Calculated properties

crystal, space group, functional, remark, result
thallium(0001)/baddeleyite-type hafnium oxide (−111) stack, -, r2SCAN+rVV10 with HSE06 band edges, -, n-type Schottky barrier 1.47 eV
CuPt2Pd, P4/mmm, r2SCAN, -, lightness in the CIE L*a*b* color space 87; CIELAB a* 0.00; yellowness (b*) 4; C* 4
monoclinic zirconia(11-1) covered by orthorhombic platinum digermanide (010), -, r2SCAN+rVV10, this method failed a lab check: work of separation, separation work 0.86 J/m²
HfZrNbN2, R3m, r2SCAN, -, cell volume per atom 13.5 A^3/atom
Ga4YbGe2, I4cm, r2SCAN, -, 400–700 nm absorption cross section per volume of a sphere in water in the small-particle limit 9.2 μm²/μm³; 700–1350 nm absorption cross section per volume of a sphere in water in the small-particle limit 3.1 μm²/μm³
RuCaSrH6, F-43m, SCAN, -, formation energy from the elements -0.72 eV per atom
SnZnTl2S4, I-42m, r2SCAN, -, calculated density 5.97 g/cc; signed distance to the hull of all other phases (positive above) 32 meV atom⁻¹; cohesive energy per atom 3.19 eV per atom
ordered Mg0.5Hg0.5Te, I-42d, r2SCAN+rVV10, without LO-TO splitting, maximum zone-center phonon frequency (no LO-TO splitting) 261 1/cm